Q: What does r2SCAN with HSE06 band edges give for a Hᵢ center in DyPS₄ (I4₁/acd) (in the growth that favours it most)?
A: The energy of formation for net charge +1 with the electron chemical potential at the VBM is -0.33 eV, the energy of formation for net charge 0 with the electron chemical potential at the VBM is 2.04 eV and the energy of formation for net charge -1 with the electron chemical potential at the VBM is 3.98 eV.